{"formula": "Ho5Ir3", "sg": "P63/mcm", "xc": "r2SCAN", "formation energy per atom [eV per atom]": -0.89}
{"formula": "rhombohedral S23 Sn12 Te1", "sg": "R3, rhombohedral", "xc": "HSE06+D3", "formation energy per atom [eV per atom]": -0.49}
{"formula": "orthorhombic As2 Rh5 Y1", "sg": "Immm, orthorhombic", "xc": "r2SCAN", "formation energy per atom [eV per atom]": -0.67}
{"formula": "tetragonal Mg4 Pt1 Sn3", "sg": "P4/mmm, tetragonal", "xc": "r2SCAN", "formation energy per atom [eV per atom]": -0.28}
{"formula": "FeBr2", "sg": "P-3m1", "measured": "formation enthalpy = -249.8 kJ/mol (298 K)", "xc": "r2SCAN0", "formation energy per atom [eV per atom]": -1.20}
{"formula": "GeO2", "sg": "I4/m", "measured": "GeO2 (phase not stated): formation enthalpy = -538 kJ/mol (298 K)", "xc": "r2SCAN", "formation energy per atom [eV per atom]": -1.75}
{"formula": "tetragonal Bi1 In2 P1", "sg": "I-42d, tetragonal", "xc": "r2SCANh", "formation energy per atom [eV per atom]": -0.22}
{"formula": "tetragonal As8 In2 Mg3 Sn3", "sg": "P-42m, tetragonal", "xc": "r2SCAN+rVV10", "formation energy per atom [eV per atom]": -0.34}
{"formula": "Ba2Mg(BO3)2", "sg": "R-3m", "xc": "r2SCAN", "formation energy per atom [eV per atom]": -3.02}
{"formula": "rhombohedral Pt7 V6", "sg": "R-3m, rhombohedral", "xc": "r2SCAN", "remark": "doubtful", "formation energy per atom [eV per atom]": -0.30}
{"formula": "monoclinic Ba1 Ga4 In4 Sr3", "sg": "Pm, monoclinic", "xc": "HSE06", "formation energy per atom [eV per atom]": -0.50}
{"formula": "orthorhombic In1 K3 P2", "sg": "Ibam, orthorhombic", "xc": "r2SCAN+rVV10", "formation energy per atom [eV per atom]": -0.53}
{"formula": "hexagonal Ge1 Ti2", "sg": "P6_3/mmc, hexagonal", "xc": "r2SCAN", "formation energy per atom [eV per atom]": -0.61}
{"formula": "monoclinic As2 Ba1 Mn1 O8", "sg": "C2/m, monoclinic", "xc": "r2SCAN+U", "formation energy per atom [eV per atom]": -1.97}
{"formula": "triclinic C13H10BrNO2", "sg": "P-1, triclinic", "xc": "r2SCAN+rVV10", "formation energy per atom [eV per atom]": -0.16}
{"formula": "cubic Ce1 In1 Pt4", "sg": "F-43m, cubic", "xc": "r2SCAN", "formation energy per atom [eV per atom]": -0.88}